First-principles data

Calculations on the (111) surface of CdSc2Se4 (space group Fd-3m) with r2SCAN meta-GGA yield a surface energy of 0.68 J/m².
Calculations on a (111)-oriented CoRuP₂ surface (space group P2₁/m) (spin polarization neglected) with r2SCAN meta-GGA yield a surface energy of 1.42 J/m².
With r2SCAN meta-GGA, we obtain for the (11-1) surface of Cs2RbKHf2Mo2N8 (space group P21) (remark: may be polar) a surface energy of 1.10 J/m².
With r²SCAN+rVV10, we obtain for a (010)-oriented TlCd₅O(OH)₆F₅ surface (space group Pm) a surface energy of 0.91 J/m².
With r2SCAN meta-GGA, we obtain for a (010)-oriented RuIr₃O₈ surface (space group Immm) a surface energy of 1.69 J/m².
With r2SCAN meta-GGA, we obtain for the (101̄1) face of CuHPO₄ (copper(II) hydrogen phosphate) (space group R3̄) (terminated by Cu over HO₄) a surface energy of 0.52 J/m².
Calculations on a (101)-oriented Rb₃Mn₂Cl₇ surface (space group I4/mmm) (terminated by half a layer of Cl over MnCl, Cl and Rb) with r²SCAN+U+rVV10 yield a surface energy of 0.33 J/m².
Calculations on the (010) surface of TeSe5 (space group P1) with r²SCAN+rVV10 yield a surface energy of 0.19 J/m².
Calculations on a (010)-oriented Ag₂CdSiS₄ surface (space group Pc) with r2SCAN meta-GGA yield a surface energy of 0.28 J/m².
Calculations on the (0001) surface of NbSe7F48 (space group R-3) with r2SCAN meta-GGA yield a surface energy of 0.04 J/m².
Calculations on the (110) surface of SrMg2CrN4 (space group Pmn21) (8.8 Å film) with r²SCAN+rVV10 yield a surface energy of 1.25 J/m².
With r2SCAN meta-GGA, we obtain for a (112̄0)-oriented Ti₃Ru₄Zn surface (space group R3̄m) (8.6 Å thin film) a surface energy of 2.54 J/m².
With r2SCAN meta-GGA, we obtain for a (11̄1)-oriented Ni₇PdSi₈ surface (space group P1̄) (spin polarization neglected) a surface energy of 1.68 J/m².
Calculations on the (0001) surface of MoZn3 (space group P63/mmc) (4.4 Å film) with DFT (PBEsol) yield a surface energy of 1.70 J/m².
With r2SCAN meta-GGA, we obtain for a (010)-oriented NbNiAl surface (space group Imma) a surface energy of 2.60 J/m².
With r2SCAN meta-GGA, we obtain for the (101̄) face of Cs₂NaCo(CN)₆ (cesium sodium hexacyanocobaltate(III)) (space group P2₁/c) (terminated by N over N, C and C) a surface energy of 0.25 J/m².
With r²SCAN+rVV10, we obtain for a (102)-oriented NaZn₂GaSe₄ surface (space group I4̄2m) a surface energy of 0.47 J/m².
With r²SCAN+rVV10, we obtain for a (001)-oriented Ag₂CuTaTe₄ surface (space group P4̄2m) a surface energy of 0.48 J/m².
Calculations on a (110)-oriented Mg₃AuZn₂ surface (space group P4/mmm) (9.3 Å thin film) with r2SCAN meta-GGA (remark: doubtful: the cells may differ in a second way, such as a distortion that only some of them made, so their differences needn't come from the stated change) yield a surface energy of 0.82 J/m².
Calculations on a (110)-oriented AgCu₅ surface (space group P4/mmm) (3.7 Å thin film) with BEEF-vdW (remark: doubtful: it includes the strain energy of another functional's geometry) yield a surface energy of 1.18 J/m².
Calculations on a (011̄1)-oriented In₂AlF₉ surface (space group P321) with r2SCAN meta-GGA yield a surface energy of 0.86 J/m².
With PET-MAD-S 1.6 (machine-learned potential), we obtain for a (010)-oriented Y₄N₂STe₂ surface (space group C2/m) (7.9 Å thin film) a surface energy of 1.00 J/m².
Calculations on a (121)-oriented TiCu₃ surface (space group Pmmn) with r2SCAN meta-GGA yield a surface energy of 1.96 J/m².
With DFT (PBEsol), we obtain for a (112̄0)-oriented PdCu surface (space group R3̄m) (9.4 Å thin film) a surface energy of 1.92 J/m².